First-principles data

Compound; Symmetry; Functional; States at the Fermi level per eV per atom of its element (Sr 4d); States at the Fermi level per eV per atom of its element (Ca 3d)
rhombohedral ordered Sr0.25Ca0.75Mg2; R3m; r²SCAN; 1.15; 0.81